Q: What does HSE06 give for C₁₈H₈N₅S₂ (space group P2₁/m)?
A: The theoretical band gap is 0.00 eV.

Task: estimate the HSE06 result for Mg₆S₅Se (space group C2/m).
Answer: theoretical band gap 3.53 eV

Q: What does r²SCAN give for K₂SO₄ (dipotassium sulfate) (space group Pnma)?
A: The theoretical band gap is 6.29 eV.

Task: estimate the revTPSS result for Sb2B3N5 (space group I-4m2).
Answer: theoretical band gap 0.00 eV

Q: What does HSE06 give for La₂Ni₃PdAs₄ (space group P4̄m2)?
A: The theoretical band gap is 0.00 eV.

Task: estimate the HSE06 result for Ca₂Ir₃As₄ (space group P4mm) (+1.5% axial strain in the [001] direction).
Answer: theoretical band gap 0.00 eV

Task: estimate the HSE06 result for Ba2(CN2)Cl2 (space group C2/m).
Answer: theoretical band gap 5.13 eV

Q: What does HSE06 give for C₆H₇CdI₂NO (space group P1̄)?
A: The theoretical band gap is 3.65 eV.

Task: estimate the HSE06 result for CaBeZnTe₃ (space group P3m1).
Answer: theoretical band gap 2.28 eV

Task: estimate the HSE06 result for CaY₂Ag₆ (space group P6/mmm).
Answer: theoretical band gap 0.00 eV

Task: estimate the HSE06 result for CsH₅P₂O₆ (space group C2/c).
Answer: theoretical band gap 8.21 eV

Q: What does HSE12s give for PbS₂ (lead disulfide) (space group Fd3̄m)?
A: The theoretical band gap is 0.99 eV.

Q: What does r²SCAN give for TaHf₄VC₃ (space group P3m1)?
A: The theoretical band gap is 0.00 eV.

Task: estimate the HSE06 result for Mg₂Rh₅Si₂As (space group P4/mbm).
Answer: theoretical band gap 0.00 eV

Q: What does HSE06 give for C₁₅H₁₃NiS₄ (space group P1̄)?
A: The theoretical band gap is 1.76 eV.

Q: What does HSE06 give for Pb10TeSSe8 (space group P-1)?
A: The theoretical band gap is 0.83 eV.